Calculated properties

tetragonal IrNaRb$_2$Cl$_6$ [I4/m, tetragonal]
functional: HSE06
remark: doubtful
direction-averaged hole mass m$_h$ (harmonic mean): 2.991 m0

monoclinic Cd$_2$Cs$_2$OSe$_2$ [C2/m, monoclinic]
functional: PBEsol
direction-averaged hole mass m$_h$ (harmonic mean): 0.608 m0
G$_{VRH}$: 13.70 GPa
Young's modulus (Voigt–Reuss–Hill average): 34.74 GPa
Poisson's ratio (Voigt–Reuss–Hill average): 0.268
v$_L$ (polycrystal): 2.795 km s⁻¹

tetragonal YSbO$_2$F$_2$ [P$\bar{4}$m2, tetragonal]
functional: mBJ
direction-averaged hole mass m$_h$ (harmonic mean): 1.394 m0
median of the optical transition energies: 7.630 eV

monoclinic PbGe$_2$Cl$_6$ [C2/m, monoclinic], uniaxial ε_[100] = -3%, ε$_⊥$ = 0
functional: LMBJ
direction-averaged hole mass m$_h$ (harmonic mean): 2.696 m0

monoclinic AlGa$_3$SbP$_3$ [Pm, monoclinic]
functional: LDA
remark: doubtful: the gap is so narrow that the bands may be inverted
direction-averaged hole mass m$_h$ (harmonic mean): 0.175 m0

Hg2ZnSSe2 [Imm2]
functional: HLE16
remark: doubtful
direction-averaged hole mass m$_h$ (harmonic mean): 0.273 m0

tetragonal Sn$_2$MgBeAs$_4$ [I$\bar{4}$, tetragonal]
functional: PBEsol
direction-averaged hole mass m$_h$ (harmonic mean): 0.121 m0
G$_{VRH}$: 29.34 GPa
Young's modulus (Voigt–Reuss–Hill average): 75.39 GPa
elastic stiffness constant C$_{11}$: 81.33 GPa
elastic stiffness constant C$_{12}$: 46.23 GPa

rhombohedral AlIn$_3$O$_6$ [R$\bar{3}$, rhombohedral]
functional: LDA
remark: doubtful
direction-averaged hole mass m$_h$ (harmonic mean): 3.987 m0